{"compound": "LaAu₂PdGa₂", "space_group": "No. 164", "method": "PBEsol", "unit cell volume (Z = 1) [Å³]": 116.7, "volume per atom [Å³]": 19.44}
{"compound": "K₄PdP₂I₂", "space_group": "No. 63", "method": "r²SCAN+rVV10", "unit cell volume [Å³]": 1161, "number of atoms in the cell": 36}
{"compound": "beta-Ge₃N₄", "space_group": "No. 176", "method": "r2SCAN", "unit cell volume [Å³]": 172.6, "number of formula units Z": 2}
{"compound": "Pb₃Mn₂O₆", "space_group": "No. 167", "method": "PBE+U", "unit cell volume (hexagonal axes, 66 atoms) [Å³]": 951.7, "volume per atom [Å³]": 14.42}
{"compound": "Co₅NiO₈", "space_group": "No. 216", "method": "r2SCAN", "unit cell volume (Z = 4) [Å³]": 557.3}
{"compound": "Zr₄TiIn", "space_group": "No. 123", "method": "MACE-MPA-0 (machine-learned potential)", "unit cell volume (Z = 1) [Å³]": 132.0}
{"compound": "Ir4ZnGa3", "space_group": "R-3m", "method": "r2SCAN", "unit cell volume (hexagonal axes) [Å³]": 328.9, "number of formula units Z": 3}
{"compound": "cubic BAs", "space_group": "F-43m", "method": "GFN1-xTB (tight binding)", "unit cell volume [Å³]": 104.4, "number of formula units Z": 4}
{"compound": "TiTaPt₂Al₄", "space_group": "No. 25", "method": "PBEsol", "unit cell volume (Z = 1) [Å³]": 124.2}
{"compound": "Sc7Co2S2", "space_group": "Imm2", "method": "r2SCAN", "unit cell volume [Å³]": 405.5, "number of formula units Z": 2}
{"compound": "MgAg₂SiTeSe₃", "space_group": "No. 9", "method": "r2SCAN", "unit cell volume [Å³]": 859.8, "number of atoms in the cell": 32}
{"compound": "Fe₂CoCu", "space_group": "No. 47", "method": "SevenNet-0 (machine-learned potential)", "remark": "doubtful: it relaxed to a cell whose proportions differ from the given one's by over 8%", "unit cell volume [Å³]": 47.03, "number of formula units Z": 1}
{"compound": "InAl₃GaPAs₄", "space_group": "No. 8", "method": "r2SCAN", "unit cell volume [Å³]": 467.1, "number of formula units Z": 2}
{"compound": "demicheleite-(I) (BiSI)", "space_group": "Pnma", "method": "r2SCAN", "unit cell volume (Z = 4) [Å³]": 393.5}
{"compound": "Na₂CdOTe", "space_group": "No. 123", "method": "r2SCAN", "unit cell volume [Å³]": 96.60, "number of atoms in the cell": 5}
{"compound": "Tl₂HgSiSe₄", "space_group": "No. 121", "method": "r2SCAN", "unit cell volume (Z = 2) [Å³]": 443.5}